Calculated properties

r²SCAN with HSE06 band edges gives a vacancy on the oxygen sublattice in pseudowollastonite-type BaGeO$_3$ (C2/c) (Wyckoff position 8f (0.22, 0.41, 0.39), at the chemical potential limit most favorable to the defect) (remark: further charges may be stable) a formation energy with Fermi level in mid gap of 0.45 eV.
rev-vdW-DF2 gives Ga$_2$Mg$_2$Se$_5$ (P$\bar{3}$m1) a mean electron effective mass of 0.10 m_e.
r²SCAN+rVV10 predicts that Ag$_3$Cl$_6$Yb (P$\bar{1}$) has an energy above hull of 4 meV/atom, a cohesive energy of 3.32 eV/atom, a density of 4.88 g/cm³ and a formation energy with spin-orbit coupling of -1.366 eV/atom.
r2SCAN meta-GGA predicts that Ag$_5$Al$_2$Zn (Pbam) has a resistivity times mean free path along worst axis of 14.4 ×10⁻¹⁶ Ω m².